Within PBE, MgSnGeO5 (space group Amm2) is found to have a cell volume V (32 atoms) of 393.5 Å³.

Within HSE06, Al₂SiO₅ (space group Pnnm) is found to have a unit cell volume (32 atoms) of 341.7 Å³.

Within r2SCAN, Rb2AgBi (space group Cmcm) is found to have a cell volume of 637.0 Å³, a number of atoms in the cell of 16 and a volume per atom of 39.81 Å³.

Within SG4, Bi₂TeO₆ (space group Cmce) is found to have a unit-cell volume (Z = 4) of 481.6 Å³ and a volume per atom of 13.38 Å³.

SnSi₂O₆ (space group C2/c) was studied in r2SCAN, where its cell volume V equals 436.7 Å³ and its number of atoms in the cell equals 36.

NaRhF6 (space group R-3) was studied in r2SCAN (remark: doubtful: two programs disagree under PBEsol), where its unit-cell volume (hexagonal axes) equals 337.0 Å³ and its number of atoms in the cell equals 24.

Within PBE+D3, ordered Cd₀.₅Hg₀.₅Se (space group P-4m2) is found to have a volume of the conventional unit cell (4 atoms) of 114.1 Å³.

Nb₃W (space group Fm-3m) was studied in r2SCAN, where its unit cell volume equals 277.6 Å³ and its number of formula units Z equals 4.

NaLiZrF₆ (space group P-31m) was studied in r2SCAN, where its volume of the unit cell (Z = 2) equals 221.6 Å³.

MgZrS₃ (space group R-3) was studied in r2SCAN, where its volume of the unit cell (hexagonal axes, Z = 6) equals 633.9 Å³ and its volume per atom equals 21.13 Å³.

Within r2SCAN, Pt₁₂In₃Sn (space group P4/mmm) is found to have a conventional cell volume (16 atoms) of 259.2 Å³.

Within r2SCAN, BaCo₂Cu (space group Cm) is found to have a volume of the unit cell of 162.8 Å³ and a number of formula units Z of 2.

Within r2SCAN, HfSiO₄ (hafnium(IV) silicate) (space group Cmmm) is found to have a volume of the unit cell (12 atoms) of 120.9 Å³.

β-CdAg₂I₄ (space group I-42m) was studied in PBEsol, where its unit cell volume equals 505.3 Å³ and its number of formula units Z equals 2.

Within MACE-MPA-0 (machine-learned potential), BaAl₂SnO₆ (space group R-3) is found to have a unit cell volume (hexagonal axes) of 443.6 Å³ and a number of atoms in the cell of 30.

Within PET-OMat-S (machine-learned potential), ordered CsPbI₁.₅ClBr₀.₅ (space group Amm2) is found to have a conventional cell volume (20 atoms) of 885.0 Å³.

Mg₂ZnBN₃ (space group I4/mmm) was studied in vdW-DF2, where its volume of the unit cell equals 314.3 Å³ and its number of atoms in the cell equals 28.

Sr₂CdAs₂ (space group Cmc2₁) was studied in SG4, where its unit cell volume (Z = 4) equals 560.7 Å³.

Within LDA, CdHg2ZnTe4 (space group P-4m2) is found to have a unit cell volume of 252.4 Å³ and a number of atoms in the cell of 8.

Within r2SCAN, ScZr₂₃N₃₂ (space group Pm) is found to have a cell volume V (Z = 1) of 693.8 Å³ and a volume per atom of 12.39 Å³.

Within r2SCAN, Ba₂ZrNbO₆ (space group Fm-3m) is found to have a unit-cell volume of 572.4 Å³, a number of formula units Z of 4 and a volume per atom of 14.31 Å³.

Sc₄Ga₂CN (space group P-3m1) was studied in PBEsol, where its conventional cell volume equals 128.4 Å³ and its number of atoms in the cell equals 8.

CuPdAgIn (space group F-43m) was studied in r2SCAN, where its unit cell volume (16 atoms) equals 256.3 Å³.

Within PBE, K₂AuAlI₆ (space group P4/mmm) is found to have a conventional cell volume (Z = 1) of 394.5 Å³.

Within r2SCAN+rVV10, Ti₂PN (space group P4/nmm) is found to have a unit-cell volume of 106.8 Å³ and a number of formula units Z of 2.

Within PET-MAD-S 1.6 (machine-learned potential), TaV₃In₂C₂ (space group P3m1) is found to have a unit cell volume (Z = 1) of 111.1 Å³.

ordered Sr₀.₅Ca₀.₅Mg₃ (space group P4/mmm) was studied in PET-OMat-S (machine-learned potential), where its cell volume (8 atoms) equals 216.4 Å³.

NaSe (disodium diselenide) (space group P6₃/mmc) was studied in r2SCAN, where its unit cell volume (8 atoms) equals 202.2 Å³.

Within vdW-DF-cx, cubic antiperovskite Mg₃NSb is found to have a unit cell volume of 84.59 Å³ and a number of atoms in the cell of 5.

Within r2SCAN+U, Bi2CuO4 (space group P4/ncc) is found to have a unit-cell volume of 423.1 Å³ and a number of atoms in the cell of 28.

Sr₃Ag₂In (space group P4/mmm) was studied in r2SCAN, where its volume of the unit cell equals 185.0 Å³ and its number of atoms in the cell equals 6.

Within PBEsol, TaNb₂VP₄ (space group Cm) is found to have a cell volume V (Z = 2) of 238.3 Å³.